DFT results

Q: What does r2SCAN give for Y3Cu5 (space group Cmcm, #63)?
A: The hyperbolic bandwidth is 0.00 eV and the average imaginary part of the interband relative permittivity (800–2500 nm) is 53.

Task: estimate the r2SCAN result for Ca6ZnIn5 (space group Cmmm, #65).
Answer: hyperbolic bandwidth 0.00 eV and average imaginary part of the interband relative permittivity (800–2500 nm) 13

Q: What does r2SCAN give for Mg3Al4Ge2 (space group P-62m)?
A: The hyperbolic bandwidth is 0.00 eV and the average imaginary part of the interband relative permittivity (800–2500 nm) is 28.

Task: estimate the r2SCAN result for ScAuZn (space group P-6m2).
Answer: hyperbolic bandwidth 0.00 eV and average imaginary part of the interband relative permittivity (800–2500 nm) 40

Task: estimate the r2SCAN result for YRh2Ir3 (space group P6/mmm, #191).
Answer: hyperbolic bandwidth 0.00 eV and average imaginary part of the interband relative permittivity (800–2500 nm) 65

Q: What does r2SCAN+rVV10 give for LaAcTh2Sb4 (space group P2/m, #10)?
A: The hyperbolic bandwidth is 0.00 eV and the average imaginary part of the interband relative permittivity (800–2500 nm) is 1.4.

Q: What does r2SCAN give for MgCuZn3 (space group Cmcm)?
A: The hyperbolic bandwidth is 0.00 eV and the average imaginary part of the interband relative permittivity (800–2500 nm) is 66.

Task: estimate the r2SCAN result for Mg2Pt2Al (space group C2/c).
Answer: hyperbolic bandwidth 0.00 eV and average imaginary part of the interband relative permittivity (800–2500 nm) 47